First-principles data

* orthorhombic Al3NPAs [Imm2, no. 44]: vdW-DF-C09 volume of the conventional unit cell 209.6 Å³, number of formula units Z 2, volume per atom 17.47 Å³
* orthorhombic ordered AlP0.75Sb0.25 [Amm2, no. 38]: GFN1-xTB (tight binding) volume of the conventional unit cell 353.2 Å³, number of atoms in the cell 16
* wurtzite MgO [P63mc]: PBEsol volume of the conventional unit cell 47.33 Å³, number of formula units Z 2
* rhombohedral InF3 [R-3c, no. 167]: PBEsol volume of the conventional unit cell (hexagonal axes) 365.4 Å³, number of formula units Z 6, volume per atom 15.23 Å³
* rhombohedral Ta2BSe2 [R-3m, no. 166]: r2SCAN+D3(BJ) volume of the conventional unit cell (hexagonal axes, 15 atoms) 265.0 Å³
* hexagonal MgZr2C [P6_3/mmc, no. 194]: PBEsol volume of the conventional unit cell 148.8 Å³, number of formula units Z 2
* cubic Th6OsCl15 [Im-3m, no. 229]: r2SCAN+rVV10 volume of the conventional unit cell (Z = 2) 1405 Å³
* CsCl-type TiRu: r2SCAN volume of the conventional unit cell 28.92 Å³, number of atoms in the cell 2
* tetragonal AgIn4 [I4/m, no. 87]: PET-OMAD-S (machine-learned potential) volume of the conventional unit cell (Z = 2) 232.6 Å³
* monoclinic InTaO4 [C2/m, no. 12]: PBEsol volume of the conventional unit cell 681.1 Å³, number of atoms in the cell 48, volume per atom 14.19 Å³
* Ti2SbAsTe5 [P3m1]: optB88-vdW volume of the conventional unit cell (9 atoms) 256.8 Å³
* orthorhombic VPSe [Immm, no. 71]: PBEsol volume of the conventional unit cell 177.8 Å³, number of atoms in the cell 12
* cubic BP: r2SCAN+rVV10 volume of the conventional unit cell (8 atoms) 92.99 Å³
* cubic Cu3AuI4 [P-43m, no. 215]: r2SCAN+D4 volume of the conventional unit cell (Z = 1) 227.4 Å³, volume per atom 28.43 Å³
* B20 NiSi [P2_13, no. 198]: PET-OMat-S (machine-learned potential) volume of the conventional unit cell (Z = 4) 91.41 Å³, volume per atom 11.43 Å³
* Ga2CS [P3m1]: LDA volume of the conventional unit cell 61.95 Å³, number of atoms in the cell 4, volume per atom 15.49 Å³
* cubic LaPd4Zn [F-43m, no. 216]: GAM volume of the conventional unit cell (Z = 4) 465.2 Å³, volume per atom 19.38 Å³
* hexagonal Na3Ba3Sb2Bi [P-62m, no. 189]: PET-OMAD-S (machine-learned potential) volume of the conventional unit cell 311.7 Å³, number of formula units Z 1
* monoclinic Li5CSe2 [C2/m, no. 12]: PBEsol volume of the conventional unit cell 514.6 Å³, number of formula units Z 4, volume per atom 16.08 Å³
* tetragonal AuAg4 [I4/m, no. 87]: PET-MAD-S 1.6 (machine-learned potential) volume of the conventional unit cell 175.4 Å³, number of atoms in the cell 10
* Au5CuSn6 [P-3m1]: r2SCAN volume of the conventional unit cell 266.3 Å³, number of atoms in the cell 12
* hexagonal Y3PtAg2In3 [P-62m, no. 189]: r2SCAN volume of the conventional unit cell 204.5 Å³, number of atoms in the cell 9
* CaMg3CdTe5 [P21]: r2SCAN+rVV10 volume of the conventional unit cell 709.8 Å³, number of atoms in the cell 20, volume per atom 35.49 Å³
* tetragonal MgC2 [P4_2/mnm, no. 136]: PET-OMAD-S (machine-learned potential) volume of the conventional unit cell (6 atoms) 75.89 Å³